First-principles data

At the HSE level, PdVSe4 in C2/m shows a theoretical energy band gap of 0.00 eV.
At the r²SCAN level, Zr2TiRh3 in P4/mmm shows a theoretical energy band gap of 0.00 eV.
According to r²SCAN, Ba2Zn2As2O in C2/m has a theoretical energy band gap of 1.11 eV.
At the r²SCAN level, Ag3In2Sn2 in C2/m shows a theoretical energy band gap of 0.00 eV.
At the r²SCAN level, ErVB4 in Pbam (remark: 4f levels left out) shows a theoretical energy band gap of 0.00 eV.
At the HSE level, the (10-10) face of La6RhCo2 in P-31m (12.1 Å thin film) shows a theoretical energy band gap of 0.00 eV.
According to HSE, CsSeS3 in P1 has a theoretical energy band gap of 2.09 eV.
At the HSE level, barium manganate(V) in R-3m shows a theoretical energy band gap of 3.64 eV.
According to HSE06+D3, Ti6SiS14 in R-3 has a theoretical energy band gap of 0.73 eV.
According to HSE, PbOs(PO4)2 in C2/m has a theoretical energy band gap of 1.93 eV.
According to HSE, Cu3Ga2Cr12Se24 in I-4m2 has a theoretical energy band gap of 0.00 eV.
According to HSE, C8H12ClCu in P-1 has a theoretical energy band gap of 5.24 eV.
At the HSE level, Ba3Pb2ThO9 in P-3m1 shows a theoretical energy band gap of 1.95 eV.
At the HSE level, LaYGaSi in F-43m shows a theoretical energy band gap of 0.00 eV.
At the HSE level, TiPdCu in I4mm (lattice parameters set to HfPdCu values) shows a theoretical energy band gap of 0.00 eV.
According to r²SCAN, Sc3SiC3 in Cmcm has a theoretical energy band gap of 0.00 eV.